* GaSiSe3 (P-31m): r2SCAN+rVV10 layer electron affinity 4.40 eV, layer thickness between outermost nuclei 3.32 Å, layer strain when freed 0.0 %, layer spacing in the crystal 6.68 Å, shortest contact between layers 3.85 Å
* Sr2(CN2)I2 (C2/m): r2SCAN+rVV10 layer electron affinity 2.21 eV, layer thickness between outermost nuclei 6.42 Å, layer spacing in the crystal 8.88 Å, shortest contact between layers 4.03 Å
* C5H8NO4Tl (P2_1): r2SCAN+rVV10 layer electron affinity 0.79 eV, layer thickness between outermost nuclei 14.45 Å, layer spacing in the crystal 14.66 Å, shortest contact between layers 1.76 Å
* PbO (Aem2): r2SCAN+rVV10 layer electron affinity 2.16 eV, layer thickness between outermost nuclei 2.77 Å, layer strain when freed 0.0 %, layer spacing in the crystal 6.06 Å, shortest contact between layers 3.87 Å
* FeI2 (C2/m): r2SCAN+U+rVV10 layer electron affinity 3.94 eV, layer thickness between outermost nuclei 3.25 Å, layer strain when freed 0.0 %, layer spacing in the crystal 6.77 Å, shortest contact between layers 4.21 Å